crystal, symmetry, theory, Sn s character of the valence band edge [%]
Br8Na2Sn3, "C2/m, No. 12", r2SCAN+rVV10, 36